First-principles data

Ti5RuZn4 (P4/mmm) was studied in r2SCAN meta-GGA, where its E_above_hull equals 35 meV per atom, its cohesive energy per atom equals 3.90 eV per atom, its total DOS at the Fermi energy equals 0.32 per eV per atom, its bare linear specific-heat coefficient γb equals 7.5 mJ/(mol K²) and its theoretical density equals 6.64 g/cm³.
Within r2SCAN+rVV10, (O2)PdF5 (P1) is found to have an E_above_hull of 0.0 meV per atom, a cohesive energy per atom of 2.73 eV per atom, a total DOS at the Fermi energy of 0.15 per eV per atom, a bare linear specific-heat coefficient γb of 2.88 mJ/(mol K²) and a theoretical density of 3.83 g/cm³.
Within r2SCAN meta-GGA, InGa₇Sn₂ (Cmmm, No. 65) is found to have an E_above_hull of 162 meV per atom, a cohesive energy per atom of 2.72 eV per atom, a total DOS at the Fermi energy of 0.35 per eV per atom, a bare linear specific-heat coefficient γb of 8.3 mJ/(mol K²), a theoretical density of 6.21 g/cm³ and a formation enthalpy with spin-orbit coupling of 0.164 eV per atom.
Within r2SCAN meta-GGA, Ti6IrGa3 (P21/m) is found to have an E_above_hull of 71 meV per atom, a cohesive energy per atom of 4.90 eV per atom, a total DOS at the Fermi energy of 0.53 per eV per atom, a bare linear specific-heat coefficient γb of 12.4 mJ/(mol K²), a theoretical density of 7.32 g/cm³ and a formation enthalpy with spin-orbit coupling of -0.528 eV per atom.
Within r2SCAN meta-GGA, Ca2Au7Zn (P-4m2) is found to have an E_above_hull of 72 meV per atom, a cohesive energy per atom of 3.45 eV per atom, a total DOS at the Fermi energy of 0.39 per eV per atom, a bare linear specific-heat coefficient γb of 9.2 mJ/(mol K²), a theoretical density of 12.16 g/cm³ and a formation enthalpy with spin-orbit coupling of -0.491 eV per atom.
Within r2SCAN+rVV10, rocksalt lanthanum arsenide (LaAs) (Fm3̄m, No. 225) is found to have an E_above_hull of 0.0 meV per atom, a cohesive energy per atom of 5.48 eV per atom, a total DOS at the Fermi energy of 0.02 per eV per atom, a bare linear specific-heat coefficient γb of 0.10 mJ/(mol K²) and a theoretical density of 6.03 g/cm³. In experiments on it, the cohesive energy is 1039 kJ/mol (heats of formation).
Within r2SCAN meta-GGA, MgRuAs (P6̄2m, No. 189) is found to have an E_above_hull of 81 meV per atom, a cohesive energy per atom of 4.06 eV per atom, a total DOS at the Fermi energy of 0.31 per eV per atom, a bare linear specific-heat coefficient γb of 2.22 mJ/(mol K²) and a theoretical density of 7.12 g/cm³.
Rb₄KCd₃F₁₂ (Im3̄m, No. 229) was studied in r2SCAN meta-GGA, where its E_above_hull equals 16 meV per atom, its cohesive energy per atom equals 3.50 eV per atom, its total DOS at the Fermi energy equals 0.29 per eV per atom, its bare linear specific-heat coefficient γb equals 13.6 mJ/(mol K²) and its theoretical density equals 4.35 g/cm³.
Within r2SCAN meta-GGA, ScMnCo₂C (P4/mmm, No. 123) is found to have an E_above_hull of 208 meV per atom, a cohesive energy per atom of 5.00 eV per atom, a total DOS at the Fermi energy of 0.38 per eV per atom, a bare linear specific-heat coefficient γb of 4.45 mJ/(mol K²) and a theoretical density of 6.51 g/cm³.
Ca₅In₂ (R3̄m, No. 166) was studied in r2SCAN meta-GGA, where its E_above_hull equals 12 meV per atom, its cohesive energy per atom equals 2.59 eV per atom, its total DOS at the Fermi energy equals 0.15 per eV per atom, its bare linear specific-heat coefficient γb equals 2.45 mJ/(mol K²) and its theoretical density equals 3.05 g/cm³.
Within r2SCAN meta-GGA, ScCuGe (P6₃mc, No. 186) is found to have an E_above_hull of 0.0 meV per atom, a cohesive energy per atom of 4.64 eV per atom, a total DOS at the Fermi energy of 0.12 per eV per atom, a bare linear specific-heat coefficient γb of 0.84 mJ/(mol K²) and a theoretical density of 6.15 g/cm³.
Ni₆Pt₁₂Cu (R3̄, No. 148) was studied in r2SCAN meta-GGA, where its E_above_hull equals 44 meV per atom, its cohesive energy per atom equals 5.35 eV per atom, its total DOS at the Fermi energy equals 1.04 per eV per atom, its bare linear specific-heat coefficient γb equals 46.4 mJ/(mol K²), its theoretical density equals 17.38 g/cm³ and its formation enthalpy with spin-orbit coupling equals -0.079 eV per atom.